Q: What does PET-OMat-S (machine-learned potential) give for Al4PAs2Sb (space group I-42m)?
A: The E_form is -0.4 eV/atom.

Task: estimate the PET-MAD-S 1.6 (machine-learned potential) result for C₄Hf₂TaV₃ (space group C2, No. 5).
Answer: Voigt–Reuss–Hill shear modulus 120.7 GPa, VRH-averaged elastic modulus E 299.6 GPa, largest normal-mode wavenumber at the simulation cell's Brillouin-zone center 724.5 1/cm, alloy formation enthalpy from the Immm parent compounds HfV₂C₂ and HfTa₂C₂ 18.45 meV/atom, ν (Hill average) 0.241 and polycrystalline longitudinal sound velocity 5.991 km/s

Task: estimate the r2SCAN result for PtSnBi (space group P2/m).
Answer: E_form -0.3 eV/atom

Task: estimate the r2SCAN result for the (100) surface plane of Ag₄In₄Sr₃ (space group Immm, No. 71) (Ag4In4Sr3-terminated, with Ag4In4Sr3 beneath).
Answer: surface energy σ 0.8 J m⁻²

Task: estimate the r2SCAN result for NiOs₄Re₅ (space group Pmma, No. 51).
Answer: E_form -0.1 eV/atom

Q: What does HSE06 with spin–orbit coupling give for Bi₈Te₉ (space group R3̄m, No. 166)?
A: The intrinsic Saa(300 K) is 34 μV K⁻¹, the intrinsic Saa(600 K) is -11 μV K⁻¹ and the intrinsic Saa(900 K) is -37 μV K⁻¹.

Q: What does r2SCAN+U give for NaNi₃O₆ (space group C2/m, No. 12)?
A: The electron effective mass me* at 5° from a is 1.6 m0, the me* along b is 2.4 m0 and the electron effective mass at 5° from the normal to the ab plane is 3.7 m0.

Task: estimate the HSE06 with spin–orbit coupling result for conduction electrons in GaInO₅Sn (space group P2/m, No. 10).
Answer: highest power factor normalised by the relaxation time at room temperature 2.1 ×10¹⁰ W/(m K² s), highest power factor normalised by the relaxation time at 600 K 5.9 ×10¹⁰ W/(m K² s) and highest power factor normalised by the relaxation time at 900 K 11 ×10¹⁰ W/(m K² s)